When intermetallic Zr2CoNi (Amm2) is calculated with r2SCAN, the total magnetic moment per formula unit is 0.00 μB. When intermetallic AgCo4Ni3 (P3m1) is calculated with AM05 (remark: another spin order may be lower), the total magnetic moment per formula unit is 8.25 μB. We ran r2SCAN on the copper manganese vanadium oxide CuMnVO4 (Cmcm) and found that its total magnetic moment per formula unit is 0.00 μB. We ran r2SCAN on the scandium tungsten nitride ScW2N4 (P-3m1) and found that its total magnetic moment per formula unit is 0.00 μB.